## Sc2SiSe (P4/mmm, No. 123)
DFT-r2SCAN results
interband ε_2 averaged over 800–2500 nm: 21

## Pt8Cu2Au (C2/m)
DFT-r2SCAN results
interband ε_2 averaged over 800–2500 nm: 87

## TiV2Mn3 (P4/mmm)
DFT-r2SCAN results
interband ε_2 averaged over 800–2500 nm: 35